Calculated properties

With PET-OMat-S (machine-learned potential), we obtain for tetragonal Pt5YAs (P4/mmm) a cell volume (Z = 1) of 121.5 Å³.
With MACE-MPA-0 (machine-learned potential), we obtain for hexagonal Fe9Ni (P-6m2) a unit cell volume (Z = 1) of 108.1 Å³ and a volume per atom of 10.81 Å³.
With PBEsol, we obtain for CaZn5 (P6/mmm) a cell volume V (6 atoms) of 100.1 Å³.
With r²SCAN, we obtain for rhombohedral TiMg2Y3S8 (R-3m) a cell volume V (hexagonal axes) of 985.7 Å³ and a number of formula units Z of 3.
Calculations on orthorhombic VAlCa2O5 (Ima2) with r²SCAN yield a unit cell volume of 428.8 Å³ and a number of formula units Z of 4.
With r²SCAN+rVV10, we obtain for triclinic Hf2Mg2OHF13 (P1) a volume of the unit cell (Z = 1) of 251.9 Å³.
Calculations on cubic Zr3LaN4 (Pm-3m) with LDA yield a conventional cell volume (Z = 1) of 103.9 Å³ and a volume per atom of 12.99 Å³.
Calculations on orthorhombic GaIn2Sb3 (Imm2) with PBEsol yield a unit cell volume (Z = 2) of 390.4 Å³.
With r²SCAN, we obtain for tetragonal SiO2 (I-42d) a unit cell volume (36 atoms) of 399.6 Å³.
With PBEsol, we obtain for TaPtPd4 (P2/m) a unit cell volume of 89.75 Å³, a number of atoms in the cell of 6 and a volume per atom of 14.96 Å³.
With MACE-MPA-0 (machine-learned potential), we obtain for Cs2Ge2Br3I3 (Pmmm) a unit cell volume of 399.2 Å³, a number of atoms in the cell of 10 and a volume per atom of 39.92 Å³.
Calculations on alpha-GaAgO2 (R-3m) with r²SCAN yield a unit-cell volume (hexagonal axes) of 143.6 Å³ and a number of atoms in the cell of 12.
With r²SCAN+U, we obtain for rhombohedral Fe3CoO6 (R32) a unit cell volume (hexagonal axes) of 1190 Å³, a number of formula units Z of 12 and a volume per atom of 9.920 Å³.
With PBEsol, we obtain for NaCdAs (Pnma) a volume of the conventional unit cell (12 atoms) of 267.5 Å³.
Calculations on orthorhombic Bi2OS2 (Cmc2_1) with r²SCAN yield a unit cell volume of 453.5 Å³ and a number of formula units Z of 4.
Calculations on monoclinic Li2N2S3O3 (C2) with PET-OMat-S (machine-learned potential) yield a conventional cell volume (Z = 2) of 296.9 Å³.
Calculations on monoclinic InBr2Cl (C2) with r²SCAN+D4 yield a unit cell volume of 482.9 Å³ and a number of atoms in the cell of 16.
Calculations on rhombohedral AlB6N4P3 (R3m) with MACE-MPA-0 (machine-learned potential) yield a volume of the conventional unit cell (hexagonal axes) of 374.8 Å³ and a number of atoms in the cell of 42.
With PET-OMat-S (machine-learned potential), we obtain for triclinic AlGa2Li2Ge (P1) a cell volume (Z = 2) of 214.2 Å³ and a volume per atom of 17.85 Å³.
Calculations on monoclinic TiCl4 (P2_1/c) with BEEF-vdW yield a volume of the unit cell (20 atoms) of 685.0 Å³.
With MACE-MPA-0+D3(BJ) (machine-learned potential), we obtain for monoclinic BiSbSeTe2 (C2/m) a unit cell volume (Z = 4) of 622.4 Å³.
With PET-OMat-S (machine-learned potential), we obtain for tetragonal ZnFe (P4/mmm) a cell volume (Z = 1) of 25.31 Å³.
Calculations on rhombohedral HgCaMg2S4 (R3m) with PBE yield a cell volume V (hexagonal axes) of 485.8 Å³, a number of atoms in the cell of 24 and a volume per atom of 20.24 Å³.
Calculations on orthorhombic WVN2 (Imm2) with SevenNet-0 (machine-learned potential) yield a conventional cell volume of 76.68 Å³ and a number of atoms in the cell of 8.
Calculations on YScIrCu (F-43m) with r²SCAN yield a unit cell volume of 296.3 Å³ and a number of atoms in the cell of 16.
With PBEsol, we obtain for monoclinic Pd4Nb4Si3Ge (Pm) a unit cell volume of 180.0 Å³ and a number of formula units Z of 1.
Calculations on orthorhombic CaPbH4 (Pmn2_1) with r²SCAN yield a unit cell volume of 156.3 Å³, a number of atoms in the cell of 12 and a volume per atom of 13.02 Å³.
Calculations on monoclinic Bi2Ba2O2Te3 (C2/m) with r²SCAN yield a cell volume (18 atoms) of 553.4 Å³ and a volume per atom of 30.75 Å³.
With r²SCAN, we obtain for tetragonal InAu6Pd (I4/mmm) a cell volume (16 atoms) of 280.4 Å³.
Calculations on Aurivillius-phase Ta2Bi2BaO9 (I4/mmm) with r²SCAN yield a unit cell volume of 385.1 Å³, a number of atoms in the cell of 28 and a volume per atom of 13.75 Å³.
With r²SCAN+rVV10, we obtain for monoclinic VSnO3F (P2_1) a cell volume V (Z = 2) of 137.4 Å³ and a volume per atom of 11.45 Å³.
With MACE-MPA-0 (machine-learned potential), we obtain for rhombohedral In2Ti2N (R-3m) a unit cell volume (hexagonal axes, 15 atoms) of 248.9 Å³ and a volume per atom of 16.60 Å³.